Calculated properties

PBEsol on HSE06 bands predicts that conduction electrons in ordered Mg₀.₅Zn₀.₅Se (No. 115) has a conductivity mass at 300 K (a) of 0.18 m_e and a conductivity mass at 300 K (c) of 0.19 m_e. r²SCAN predicts that SrAu₂ (No. 74) has a density of 10.79 g/cm³, an energy above competing phases of -57 meV/atom, a cohesive energy of 3.67 eV/atom and a states at Fermi level of 0.28 per eV per atom. r²SCAN gives NiPaU2S5 (Cmc21) a plasma frequency of 0.99 eV, a rms Fermi velocity of 1.71 ×10⁵ m/s, a resistivity times mean free path of 110 ×10⁻¹⁶ Ω m², a lowest plasma frequency of 0.43 eV, a highest plasma frequency of 1.30 eV and a resistivity times mean free path along best axis of 63.9 ×10⁻¹⁶ Ω m². HSE06 gives KAgS2 (C2/c) a computed band gap of 2.22 eV. r²SCAN+rVV10 predicts that LiI·H2O (Pmma) has a mean Bader charge (Li) of 0.91 e, a mean Bader charge (O) of -1.30 e, a mean Bader charge (H) of 0.60 e and a mean Bader charge (I) of -0.80 e. r²SCAN+D4 gives W₄SbAs₂Se₈ (No. 2) a magnetic moment of 0.00 μB per atom. r²SCAN+rVV10 with HSE06 band edges predicts that Br on Se's site in Mg2TeSe (Cm) (site 2a at 0.93 0 0.29, in the growth that favours it most) has a formation energy with Fermi level in mid gap of 0.01 eV. r²SCAN predicts that Pt₅Zn (No. 12) has a permittivity at 633 nm (ε1) of -19 and a permittivity at 633 nm (ε2) of 22. r²SCAN gives beta-TeO₃ a hole mass (in the ab plane) of 4.0 m_e and a hole mass (along c) of 2.7 m_e. r²SCAN with HSE06 band edges gives O vacancy in Ge3SiO8 (P3221) (site 6c at 0.19 0.55 0.92) (remark: further charges may be stable) a unpaired electrons (charge +2) of 0.00, a unpaired electrons (charge 0) of 0.00 and a unpaired electrons (charge -1) of 1. r²SCAN + SOC predicts that conduction electrons in ordered HgSn₀.₅Si₀.₅P₂ (No. 82) (remark: The undoped crystal's own electrons and holes change the coefficient by 10 μV/K or more up to 10¹⁸ per cm³ at 900 K, and the second set's often at heavier doping and lower temperature too. Those values hang on the gap, and on giving electrons and holes the same relaxation time. r2SCAN usually makes a gap too narrow. HSE06 gives these bands a gap of 1.17 eV) has a highest power factor over relaxation time (300 K) of 4.2 ×10¹⁰ W/(m K² s), a highest power factor over relaxation time (600 K) of 16 ×10¹⁰ W/(m K² s) and a highest power factor over relaxation time (900 K) of 34 ×10¹⁰ W/(m K² s). r²SCAN+U predicts that Y₂CuO₄ (No. 139) has a formation energy of -3.02 eV per atom. HSE06 predicts that Tl₂UTe₃O₁₂ (No. 166) has a computed band gap of 0.00 eV. r²SCAN predicts that Y2CoGe3 (Cm) has a plasma frequency of 2.84 eV, a rms Fermi velocity of 3.51 ×10⁵ m/s, a resistivity times mean free path of 21.9 ×10⁻¹⁶ Ω m², a lowest plasma frequency of 2.24 eV, a highest plasma frequency of 3.19 eV and a resistivity times mean free path along best axis of 17.2 ×10⁻¹⁶ Ω m². MACE-MPA-0 (machine-learned potential) gives Cu₂GeSe₃ (No. 9) a lowest optical phonon at the zone centre (negative if imaginary) of 48.49 cm⁻¹. AM05 gives Cl substituting for Te in Sc10Sb3Te3 (P-62m) (1 in 6) (remark: doubtful: it includes the strain energy of another functional's geometry) a substitution energy of 1.07 eV. r²SCAN gives Rb₂TlAs (No. 38) a formation energy of -0.41 eV per atom. r²SCAN predicts that SrCuF5 (C2/c) has an energy above hull of 12 meV/atom, a cohesive energy of 4.20 eV/atom and a density of 3.83 g/cm³. r²SCAN+U gives KNaUBr6 (P-31c) a site moments (U) of 1.97 μB. r²SCAN predicts that SrNiAg (No. 11) has a density of 6.06 g/cm³, an energy above competing phases of 64 meV/atom, a cohesive energy of 3.23 eV/atom and a states at Fermi level of 0.56 per eV per atom. r²SCAN gives NiNb₃S₆ (No. 182) an absorption of a small sphere in water (400 to 700 nm) of 6.6 μm²/μm³ and an absorption of a small sphere in water (700 to 1350 nm) of 6.2 μm²/μm³. r²SCAN predicts that L12-ordered Cu₃Ag has a magnetic moment of 0.00 μB per atom. r²SCAN gives the (001) surface of BiNbO4 (P-1) (ending in O over Bi) a surface energy of 0.61 J/m². r²SCAN+U predicts that jarosite-type NaV₃(SO₄)₂(OH)₆ has a site moments (V) of 1.56 μB.